Calculated properties

r2SCAN predicts that BaGeO4Zn in P6_3 has a spontaneous polarization Ps of 39.4 μC/cm², a ferroelectric switching barrier (upper bound) of 111 meV atom⁻¹, a polar well depth ΔE per atom (upper bound) of 50.7 meV atom⁻¹, an upper bound on the ideal switching field of 87.1 MV/cm and an E_nonpolar − E_polar of 50.7 meV atom⁻¹.

r2SCAN+U+rVV10 predicts that F11OV3 in Pc has a spontaneous polarization Ps of 22.6 μC/cm² and a ferroelectric switching barrier (upper bound) of 21.0 meV atom⁻¹.